First-principles data

tetragonal strontium titanate, migration of the Li interstitial, q = +1; HSE06 (remark: this method missed its lab check); barrier to long-range migration in 3D 0.82 eV
GaCs$_2$Sb$_2$ (space group Pnma, no. 62); AMSET (on r2SCAN's bands); electron mobility (μ$_e$) in the PD 18.5 cm²/(V s); hole drift mobility in the photodiode 5.4 cm²/(V s)
Pb$_2$Tl$_2$O$_3$ (space group C2/c, no. 15); r2SCAN; conduction-band effective mass 0.44 m_0
CrInO$_4$ (space group Cmmm, no. 65); r2SCAN+U; shear modulus of elasticity 83 GPa; modulus of elasticity 219 GPa
LaSr$_3$Si$_8$ (space group P-4m2, no. 115); r2SCAN (remark: metallic, and in good metals electrons carry most of the heat); Pugh ratio (K/G) 1.41; longitudinal sound velocity 5.70 km s⁻¹; sound velocity v$_T$ (shear mode) 3.44 km s⁻¹; mean sound speed 3.81 km s⁻¹; θ$_D$ 401 K; minimum phonon thermal conductivity 0.88 W/mK
In$_6$TeS$_5$ (space group Cm, no. 8); r2SCAN+D3(BJ); E$_f$ -0.69 eV atom⁻¹
Pt2ZnAl (space group P4/mmm), (101) surface, ending in Zn over Pt; r2SCAN; work function φ 4.37 eV
In$_4$Zr$_5$ (space group P6$_3$/mcm, no. 193); r2SCAN; mean Bader effective charge Q$_B$ of Zr 0.96 e; mean Bader effective charge Q$_B$ of In -1.20 e
BaTiO3 (space group Amm2), Gd substituting for Ti, 1 in 8; r2SCAN (remark: doubtful); M$_{tot}$ per cell 7.335 μB; largest atomic spin magnetic moment 6.795 μB
Pb$_4$SiGe$_3$ (space group P3m1, no. 156), -2.25% biaxial strain in the (10-10) plane; optB88-vdW; cell volume per atom 32.1 Å^3/atom
InPd$_4$Nb (space group C2/m, no. 12); r2SCAN; colour parameter L* 80; a* 1; b* coordinate in CIELAB colour space -1; metric chroma C*$_{ab}$ 1
Au$_2$Pd$_5$Sc (space group Pbam, no. 55); r2SCAN; stiffness coefficient c$_{44}$ 75.7 GPa; stiffness coefficient c$_{55}$ 78.3 GPa; stiffness coefficient c$_{66}$ 34.9 GPa
Sr2HfTe4 (space group Pbam); PBEsol (remark: without LO-TO splitting); top zone-centre optical mode 165 cm^-1
Sc2ZrTiAg8 (space group I4/mmm); rVV10 (remark: doubtful: it includes the strain energy of another functional's geometry); enthalpy of mixing ΔH$_{mix}$ from the P4/mmm end members ScTiAg$_4$ and ScZrAg$_4$ -1.314 meV/atom
AuPt$_2$PdSc$_4$ (space group R-3m, no. 166); r2SCAN; shear modulus of elasticity 42.3 GPa; modulus of elasticity 115 GPa; transverse contraction ratio 0.36; crystal density 9.98 g/cm^3; hydrostatic bulk modulus 133 GPa; universal anisotropy 0.05
NiPd$_2$ (space group I4/mmm, no. 139); EAM (force field); cell volume per atom 13.7 Å^3/atom
Ni$_4$HfP$_2$ (space group P4$_2$/mnm, no. 136); PBE; largest atomic spin magnetic moment 0.000 μB
InBiSe$_3$ (space group Cmc2$_1$, no. 36); HSE06 with spin–orbit coupling; Seebeck coefficient S$_a$ of the undoped material at 600 K -345 μV K⁻¹; Seebeck coefficient S$_a$ of the undoped material at 900 K -208 μV K⁻¹; intrinsic b-axis thermopower at 600 K -632 μV K⁻¹; intrinsic b-axis thermopower at 900 K -407 μV K⁻¹; intrinsic Seebeck coefficient along the c axis at 900 K -164 μV K⁻¹
Co$_2$ScC (space group P6$_2$22, no. 180), +1.2% uniaxial strain along [1-100]; r2SCAN; cell volume per atom 11.3 Å^3/atom
MoGa$_2$ScO$_6$ (space group C2/c, no. 15), at 300 K; r2SCAN+U; 50% quantile of the κ$_L$-weighted phonon frequency distribution for a 100 nm grain size 97 cm^-1; 90% quantile of the κ$_L$-weighted phonon frequency distribution for a 100 nm grain size 243 cm^-1
Al$_2$PAs (space group P-4m2, no. 115), neutral As monovacancy (V$_{As}$), 32-atom cell; r2SCAN; M$_{tot}$ per cell 0.999 μB; largest atomic spin magnetic moment 0.044 μB
a-As$_{22}$Sb$_{34}$Se$_{44}$ (at.%); r2SCAN with HSE06's shift (remark: a learned potential made the glass; this method failed a lab check: Tauc gap, between like materials); computed Tauc band gap 1.039 eV
CrMo$_3$W$_4$ (space group P4/mmm, no. 123); r2SCAN; mean atoms-in-molecules (AIM) basin volume for W 16.6 Å³; mean atoms-in-molecules (AIM) basin volume for Mo 14.8 Å³; mean atoms-in-molecules (AIM) basin volume for Cr 11.2 Å³
Hf2GeN4 (space group Fddd); r2SCAN; E$_f$ -1.19 eV atom⁻¹
AlBiBaS$_4$ (space group P2$_1$/m, no. 11); r2SCAN+rVV10 (remark: elastically unstable); stiffness coefficient c$_{44}$ 15.4 GPa; stiffness coefficient c$_{55}$ 29.0 GPa; stiffness coefficient c$_{66}$ -8.0 GPa; stiffness coefficient c$_{15}$ -13.3 GPa; stiffness coefficient c$_{25}$ 2.5 GPa; stiffness coefficient c$_{35}$ 7.0 GPa
IrZnIn2 (space group P63/mmc); r2SCAN; shear modulus of elasticity 47.3 GPa; modulus of elasticity 126 GPa; transverse contraction ratio 0.34; crystal density 11 g/cm^3; hydrostatic bulk modulus 129 GPa; universal anisotropy 0.49
Zr$_2$TeS$_3$ (space group C2/m, no. 12); r2SCAN+rVV10; distance to the convex hull 12 meV/atom; cohesive energy (E$_{coh}$) 5.55 eV atom⁻¹; crystal density 4.41 g/cm^3; E$_{form}$ (SOC) -1.598 eV atom⁻¹
WAl (space group P4/mmm); HSE06; cell volume per atom 15.3 Å^3/atom
Zn$_2$Au$_3$Mn (space group P4/mmm, no. 123); r2SCAN; ħω_p (intraband, unscreened) 7.77 eV; lowest bare plasma energy over all polarisations 7.02 eV; LSPR quality factor −ε′/ε″ (λ = 633 nm) 1.3; solar energy absorption of an opaque layer 22 %; luminous transmittance of a 10 nm thick film 35 %; hyperbolic bandwidth 0.00 eV
Zr2CrPt (space group P4/mmm); r2SCAN; partial DOS of Zr 4d states at E$_F$ per eV and Zr atom 0.56; partial DOS of Cr 3d states at E$_F$ per eV and Cr atom 1.05; partial DOS of Pt 5d states at E$_F$ per eV and Pt atom 0.24
ZnPbRb$_2$O$_4$ (space group I-4, no. 82); r2SCAN; conduction-band effective mass 0.43 m_0
PdKRbH$_2$ (space group I4mm, no. 107); HSE06; computed energy gap 1.64 eV